| Crystal | Symmetry | Theory | Result |
|---|---|---|---|
| Al9Ga4Sc11 | Cmmm | DFT-r2SCAN | average QTAIM charge of Sc 1.32 e; average QTAIM charge of Ga -1.85 e; average QTAIM charge of Al -0.78 e |
| ZnNi12B5 | Immm | DFT-r2SCAN | average QTAIM charge of Ni 0.06 e; average QTAIM charge of Zn 0.19 e; average QTAIM charge of B -0.18 e |
| CuIrRhTi | F-43m | DFT-r2SCAN | average QTAIM charge of Ti 1.59 e; average QTAIM charge of Rh -0.62 e; average QTAIM charge of Ir -1.11 e; average QTAIM charge of Cu 0.14 e |
| Zr4PaS8 | R-3m | DFT-r2SCAN | average QTAIM charge of Pa 2.13 e; average QTAIM charge of Zr 1.96 e; average QTAIM charge of S -1.24 e |
| Al3Zn3Ag2 | C2/m | DFT-r2SCAN | average QTAIM charge of Ag -0.77 e; average QTAIM charge of Zn -0.14 e; average QTAIM charge of Al 0.66 e |
| HoRu2SiC | Cmcm | DFT-r2SCAN | average QTAIM charge of Ho 1.78 e; average QTAIM charge of Ru -0.42 e; average QTAIM charge of Si 0.23 e; average QTAIM charge of C -1.17 e |
| AlZn6Mn2 | Fmmm | DFT-r2SCAN | average QTAIM charge of Mn 0.21 e; average QTAIM charge of Zn -0.21 e; average QTAIM charge of Al 0.81 e |
| C10H12F4I2N2O2 | P2_1/c | r2SCAN+rVV10 | average QTAIM charge of C 0.42 e; average QTAIM charge of H 0.06 e; average QTAIM charge of O -0.61 e; average QTAIM charge of N -0.68 e; average QTAIM charge of I 0.20 e; average QTAIM charge of F -0.68 e |